DFT results

Task: estimate the r²SCAN+U result for monoclinic double perovskite Lu2NiMnO6.
Answer: electron DOS effective mass 3.2 m_e, effective density of states for electrons at T = 300 K 1.5e+20 cm⁻³, energy distance to the next-lowest conduction band with the same spin orientation 0.00 eV, energy offset to the CBM of the other spin channel 0.78 eV, effective mass (holes) 3.4 m_e and DOS effective mass m*_DOS (holes) 3.2 m_e

Task: estimate the r²SCAN+rVV10 result for GaSF (P3m1).
Answer: electron DOS effective mass 0.33 m_e, effective density of states for electrons at T = 300 K 4.8e+18 cm⁻³, gap to the next-higher conduction band 2.55 eV, effective mass (holes) 2.0 m_e, DOS effective mass m*_DOS (holes) 3.2 m_e and effective density of states at the valence band edge at 300 K 1.5e+20 cm⁻³